DFT results

At the DD-RSH-CAM level, Zr on La's site in La2Ag2O2TeSe (P4mm) (site 1b at 0.5 0.5 0.6) shows a transition level ε(+/0) measured from the VBM of 1.97 eV, a donor ionization energy (+/0) of 0.40 eV, an acceptor ionization energy (0/-) of 2.35 eV and a transition level ε(0/-) measured down from the CBM of 0.02 eV.
At the r2SCAN with HSE06 band edges level, nitrogen substituting for oxygen in garnet-type Ca3Zn3Te2O12 shows a transition level ε(+/0) measured from the VBM of 1.35 eV, a donor ionization energy (+/0) of 2.88 eV, an acceptor ionization energy (0/-) of 2.64 eV and a transition level ε(0/-) measured down from the CBM of 1.59 eV.
At the r2SCAN level, N on C's site next to a vacancy of C in 4H-SiC (P63mc) shows a transition level ε(3+/2+) measured from the VBM of 0.67 eV, a transition level ε(2+/+) measured from the VBM of 0.95 eV, a transition level ε(+/0) measured from the VBM of 1.26 eV and an acceptor ionization energy (0/-) of 1.73 eV.
At the HSE06 level, carbon substituting for oxygen in gurimite (barium orthovanadate) (Wyckoff 6c, x = 0, y = 0, z = 0.33) shows a transition level ε(4+/3+) measured from the VBM of 1.60 eV, a transition level ε(4+/3+) measured down from the CBM of 3.79 eV, a transition level ε(+/0) measured from the VBM of 3.55 eV, a donor ionization energy (+/0) of 1.84 eV, an acceptor ionization energy (0/-) of 3.63 eV and a transition level ε(0/-) measured down from the CBM of 1.75 eV.
According to DD-RSH-CAM, a zinc-on-tin antisite defect in zinc hexafluorostannate (R-3) has a transition level ε(-/2-) measured from the VBM of 5.35 eV and a transition level ε(-/2-) measured down from the CBM of 5.40 eV.
At the HSE06 level, boron substituting for silicon in pseudocubic Si3P4 (P-43m) shows an acceptor ionization energy (0/-) of 0.32 eV and a transition level ε(0/-) measured down from the CBM of 0.70 eV.
According to HSE06, nitrogen substituting for oxygen in SbO(AsO4) (P2_12_12_1) (4a (0.19, 0.02, 0.81)) (remark: further charges may be stable) has an acceptor ionization energy (0/-) of 2.65 eV and a transition level ε(0/-) measured down from the CBM of 1.32 eV.
At the r2SCAN+rVV10 with HSE06 band edges level, Si on Al's site in GaAl4Sb5 (Imm2) (site 4d at 0 0.4 0.0) (remark: further charges may be stable) shows a transition level ε(+/-) measured from the VBM of 1.38 eV and a transition level ε(+/-) measured down from the CBM of 0.22 eV.
At the HSE06 level, an yttrium vacancy defect in YAl7N8 (Cm) shows an acceptor ionization energy (0/-) of 2.05 eV, a transition level ε(0/-) measured down from the CBM of 2.48 eV, a transition level ε(-/2-) measured from the VBM of 2.37 eV, a transition level ε(-/2-) measured down from the CBM of 2.16 eV, a transition level ε(2-/3-) measured from the VBM of 2.91 eV and a transition level ε(2-/3-) measured down from the CBM of 1.62 eV.
At the HSE06 level, a chlorine vacancy defect in Cs5Nb2S4Cl9 (Immm) (at fractional coordinates (0, 0.25, 0.13), position 8l) shows a transition level ε(+/0) measured from the VBM of 0.98 eV, a donor ionization energy (+/0) of 1.71 eV, an acceptor ionization energy (0/-) of 1.65 eV and a transition level ε(0/-) measured down from the CBM of 1.04 eV.
At the HSE06 level, hydrogen substituting for oxygen in a-Hf–O (33.3 at.% Hf and 66.7 at.% O) (site-averaged) (remark: this method failed its lab check; a learned potential made the glass; the carrier often lies away from the defect) shows a transition level ε(+/-) measured from the VBM of 4.71 eV and a transition level ε(+/-) measured down from the CBM of 0.91 eV.
At the r2SCAN with HSE06 band edges level, Y on Sr's site in Ruddlesden-Popper SrLa2Al2O7 (I4/mmm) (remark: further charges may be stable) shows a transition level ε(+/0) measured from the VBM of 4.35 eV and a donor ionization energy (+/0) of 0.02 eV.
According to r2SCAN with HSE06 band edges, a magnesium vacancy defect in magnesium heptaboride (Imma) (on the 4e position, fractional coordinates 0, 0.25, 0.63) has an acceptor ionization energy (0/-) of 0.70 eV, a transition level ε(0/-) measured down from the CBM of 1.46 eV, a transition level ε(-/2-) measured from the VBM of 1.07 eV and a transition level ε(-/2-) measured down from the CBM of 1.09 eV.
According to HSE06, magnesium substituting for zirconium in ordered Hf0.5Zr0.5O2 (P2_1) (remark: further charges may be stable) has a transition level ε(0/2-) measured from the VBM of 1.38 eV and a transition level ε(0/2-) measured down from the CBM of 4.36 eV.
At the HSE06 level, V on Cd's site in Cd3Te2Se (Cc) (site 4a at 0 0.08 0) shows a transition level ε(+/0) measured from the VBM of 0.71 eV and a donor ionization energy (+/0) of 0.75 eV.
At the r2SCAN with HSE06 band edges level, a gallium-on-nitrogen antisite defect in gallium nitride (remark: further charges may be stable) shows a transition level ε(2+/+) measured from the VBM of 1.16 eV and a transition level ε(2+/+) measured down from the CBM of 2.04 eV.
At the r2SCAN+rVV10 with HSE06 band edges level, Cl on O's site in Ba2OSe (Pmn21) (remark: further charges may be stable) shows a transition level ε(+/0) measured from the VBM of 2.88 eV and a donor ionization energy (+/0) of 0.02 eV.
At the r2SCAN with HSE06 band edges level, K on Ba's site in BaSi7N10 (Pc) (remark: further charges may be stable) shows an acceptor ionization energy (0/-) of 1.04 eV and a transition level ε(0/-) measured down from the CBM of 4.23 eV.
At the HSE06 level, niobium substituting for aluminum in α-alumina shows a transition level ε(-/2-) measured from the VBM of 8.07 eV and a transition level ε(-/2-) measured down from the CBM of 0.02 eV.
According to HSE06, a magnesium vacancy defect in Mg2SnSiP4 (I-4) (Wyckoff 2c, x = 0, y = 0.5, z = 0.25) (remark: further charges may be stable) has a transition level ε(4+/2+) measured from the VBM of 0.11 eV, a transition level ε(4+/2+) measured down from the CBM of 2.24 eV, a transition level ε(2+/-) measured from the VBM of 0.87 eV, a transition level ε(2+/-) measured down from the CBM of 1.48 eV, a transition level ε(-/2-) measured from the VBM of 1.06 eV and a transition level ε(-/2-) measured down from the CBM of 1.28 eV.
At the DD-RSH-CAM level, La on Ba's site in Ba3CaSi2 (Ibam) (site 4a at 0 0 0.25) (remark: further charges may be stable) shows a transition level ε(+/0) measured from the VBM of 0.23 eV and a donor ionization energy (+/0) of 0.00 eV.
According to r2SCAN with HSE06 band edges, a strontium-on-platinum antisite defect in Sr8PtSi2O14 (C2) (remark: further charges may be stable) has a transition level ε(-/2-) measured from the VBM of 1.48 eV and a transition level ε(-/2-) measured down from the CBM of 2.55 eV.
According to HSE06, an interstitial lithium atom in ferroelectric orthorhombic zirconia (remark: further charges may be stable) has a transition level ε(+/0) measured from the VBM of 4.99 eV and a donor ionization energy (+/0) of 0.51 eV.
According to r2SCAN+rVV10 with HSE06 band edges, a titanium vacancy defect in ilmenite-type TiSnO3 (R-3) (remark: further charges may be stable) has a transition level ε(3-/4-) measured from the VBM of 0.23 eV and a transition level ε(3-/4-) measured down from the CBM of 1.66 eV.